Computed values

Compound; Symmetry; Functional; Cell volume V (Z = 2) [Å³]; Volume per atom [Å³]
Li3PSSe3; Cm, monoclinic; HSE06 hybrid DFT; 352.4; 22.02